| Formula | Space group | Functional | Result |
|---|---|---|---|
| CaGaIrZn | Cmc2$_1$ | DFT-r2SCAN | mean Bader basin volume (Ca) 13.8 Å³; mean Bader basin volume (Ir) 26.1 Å³; mean Bader basin volume (Zn) 17.6 Å³; mean Bader basin volume (Ga) 18.9 Å³ |
| F$_6$SrZr | Fm$\bar{3}$m | DFT-r2SCAN | mean Bader basin volume (Sr) 17.9 Å³; mean Bader basin volume (Zr) 9.8 Å³; mean Bader basin volume (F) 18.2 Å³ |
| HfPt6Cu5 | Cmmm | DFT-r2SCAN | mean Bader basin volume (Hf) 11.2 Å³; mean Bader basin volume (Pt) 17.7 Å³; mean Bader basin volume (Cu) 10.5 Å³ |
| Al$_2$CaGe$_2$ | P$\bar{3}$m1 | DFT-r2SCAN | mean Bader basin volume (Ca) 14.3 Å³; mean Bader basin volume (Al) 9.0 Å³; mean Bader basin volume (Ge) 37.6 Å³ |
| Hf$_4$N$_4$Zr | I4/m | DFT-r2SCAN | mean Bader basin volume (Hf) 13.2 Å³; mean Bader basin volume (Zr) 15.8 Å³; mean Bader basin volume (N) 12.1 Å³ |
| ZrTa2Ru3 | P4/mmm | DFT-r2SCAN | mean Bader basin volume (Zr) 14.2 Å³; mean Bader basin volume (Ta) 13.1 Å³; mean Bader basin volume (Ru) 19.3 Å³ |
| NiCu3 | Imm2 | DFT-r2SCAN | mean Bader basin volume (Ni) 11.4 Å³; mean Bader basin volume (Cu) 11.1 Å³ |
| Sc2W4Zn3C3 | C2/c | DFT-r2SCAN | mean Bader basin volume (Sc) 10.8 Å³; mean Bader basin volume (W) 15.5 Å³; mean Bader basin volume (Zn) 17.1 Å³; mean Bader basin volume (C) 10.5 Å³ |